Simulation summary

Cu8Ti3 in C2/m / SevenNet-0 (machine-learned potential) / unit-cell volume (Z = 2) 286.7 Å³
RhPoBr in C2/m / r2SCAN+D3(BJ) / cell volume V (12 atoms) 310.4 Å³
CuInO2 in I-42d / r2SCAN / volume of the unit cell (16 atoms) 221.3 Å³ / volume per atom 13.83 Å³
Lu2B in Fm-3m / HSE06 / volume of the conventional unit cell (Z = 4) 245.8 Å³